With r2SCAN, we obtain for ZrPt2In7 (I4/mmm) a zirconium electric field gradient (V_zz) of -2.15 ×10²¹ V/m², a η_Q(Zr) of 0.00, a Zr quadrupolar coupling magnitude of 9.17 MHz and a highest-frequency Zr NQR line of 2.75 MHz.
With HSE06, we obtain for Mn₂Co₃Li₇O₁₂ (C2/m, No. 12) a calculated minimum direct energy gap of 3.74 eV.
With HSE06+BSE, we obtain for silicon tetrabromide (I-43m, No. 217) a median energy of optical transitions of 8.436 eV.
With r2SCAN+rVV10, we obtain for SnCuTlTe₃ (P2₁/m, No. 11) an average Tl Bader charge of 0.46 e, an average Cu Bader charge of 0.19 e, an average Sn Bader charge of 0.86 e and an average Te Bader charge of -0.50 e.
Calculations on ordered Ba₀.₅Sr₀.₅La₂O₄ (Pmc2₁, No. 26) with r2SCAN yield an average volume of barium atoms by Bader partitioning of 23.5 Å³, an average volume of strontium atoms by Bader partitioning of 17.7 Å³, an average volume of lanthanum atoms by Bader partitioning of 18.8 Å³ and an average volume of oxygen atoms by Bader partitioning of 15.7 Å³.
Calculations on Ir₃RuZr₄ (I4/mmm, No. 139) with r2SCAN yield a number of 4d electrons per zirconium atom in filled states of 2.9, a DOS-weighted average of E − E_F over occupied Zr 4d states of -3.34 eV, a number of 4d electrons per ruthenium atom in filled states of 7.4, a DOS-weighted average of E − E_F over occupied Ru 4d states of -2.81 eV, a number of 5d electrons per iridium atom in filled states of 8.0 and a DOS-weighted average of E − E_F over occupied Ir 5d states of -3.49 eV.
Calculations on CuAuAl2 (Pmm2) with r2SCAN yield an elastic stiffness constant C44 of 66.8 GPa, an elastic stiffness constant C55 of 49.2 GPa and an elastic stiffness constant C66 of 51.0 GPa.
With r2SCAN, we obtain for a two-dimensional (2D) nanosheet of MoTa₂S₆ an enthalpy of formation of -1.10 eV atom⁻¹.
With r2SCAN+U, we obtain for BiCrSnO6 (P42nm) a magnetic moment of 0.00 μB per atom.
Calculations on ZnSr₂O₂Br₂ (C2/m, No. 12) with MACE-MPA-0 (machine-learned potential) yield an average volume per atom of 22.4 A^3/atom.
Calculations on MoPt6Ga (P4/mmm) with r2SCAN yield a calculated band gap with SOC of 0.00 eV.
Calculations on Al₂HgSe₄ (Fd-3m, No. 227) with r2SCAN + spin-orbit coupling (remark: The undoped crystal's own electrons and holes change the coefficient by 10 μV/K or more up to 10¹⁸ per cm³ at 900 K, and the second set's often at heavier doping and lower temperature too. Those values hang on the gap, and on giving electrons and holes the same relaxation time. r2SCAN usually makes a gap too narrow. HSE06 gives these bands a gap of 1.27 eV) yield a thermoelectric power of the undoped crystal at 600 K with density-of-states scattering of -628 μV/K and a thermoelectric power of the undoped crystal at 900 K with density-of-states scattering of -389 μV/K.
With PBEsol, we obtain for HfNb2TaC4 (Pmmm) a wavenumber of the lowest-lying optical phonon at the Brillouin zone centre (negative if imaginary) of 124.2 cm-1, an electron-phonon coupling constant λ of 0.707 and an electron mean free path λ (300 K) of 4.664 nm.
With r2SCAN+rVV10, we obtain for La3IrNSe (P21/m) a shear modulus G of 24.0 GPa, a modulus of elasticity of 62.0 GPa, a Poisson's ratio of 0.29, a theoretical density of 6.97 g/cm³, a bulk modulus (K) of 47.9 GPa and an A_U of 0.45.
With r2SCAN, we obtain for L21 GaTaCo₂ a DOS at E_F of 0.18 per eV per atom.
With HSE06, we obtain for a film with its surfaces parallel to the (100) planes of AlPtCa (≈7 Å thick, Al → Si substitution at the outermost Al sites) a N(E) within ~0.2 eV of E_F of 0.272 states/eV per atom.
Calculations on silicon diselenide (P-4m2, No. 115) with r2SCAN+rVV10 yield a calculated band-gap energy of 1.23 eV. Measurements on SiSe2 (phase not stated) find a band gap of 2.4 eV.
With r2SCAN (on a learned potential's structures, which DFT didn't relax again where its forces were small, with any size correction from that potential's own relaxations), we obtain for Ta₄Ba₃O₁₂ (Im-3m, No. 229) (remark: here with no correction for the supercell's size) a diffusion barrier of interstitial hydrogen along the most favourable path of 1.149 eV.
With r2SCAN, we obtain for SrCa2In2Ge (Cmcm) a number of 4p electrons per germanium atom in filled states of 3.7 and a DOS-weighted average of E − E_F over occupied Ge 4p states of -1.62 eV.
Calculations on the (110) surface of Ni2TaAl (Fm-3m) (no spin) with r2SCAN yield a vacuum work function of 4.48 eV.
Calculations on CaO(100) [Fm-3m]/Ca₂SiO₄(100) [Pnma] with r2SCAN+rVV10 yield an interface separation energy of 0.988 J m⁻², a shortest interfacial contact distance of 2.20 angstrom and an interface dipole potential step ΔV of 0.689 eV.
With r2SCAN+U, we obtain for CsK₂MnP₂O₈ (C2/m, No. 12) a K quadrupolar coupling magnitude of 0.488 MHz, a highest-frequency K NQR line of 0.252 MHz, a manganese electric field gradient (V_zz) of -2.08 ×10²¹ V/m², a η_Q(Mn) of 0.82, a Mn quadrupolar coupling magnitude of 16.6 MHz and a highest-frequency Mn NQR line of 4.52 MHz.
Calculations on a substitutional sodium impurity at the strontium site (Na_Sr) in strontium nitrate (Pa-3, No. 205) (equilibrated with the crystal's decomposition phases) with r2SCAN with HSE06 band edges (remark: further charges may be stable) yield a defect formation enthalpy with the Fermi energy at midgap of 1.80 eV.
Calculations on Sr₆CoC₂N₇ (P2₁2₁2, No. 18) with r2SCAN yield a Sr a-axis RMS displacement at 298 K of 0.091 angstrom, a b-axis RMS displacement of Sr at 298 K of 0.092 angstrom, a square root of the c-axis mean-square displacement (MSD) of Sr at 298 K of 0.095 angstrom, a Co a-axis RMS displacement at 298 K of 0.081 angstrom, a b-axis RMS displacement of Co at 298 K of 0.086 angstrom and a square root of the c-axis mean-square displacement (MSD) of Co at 298 K of 0.085 angstrom.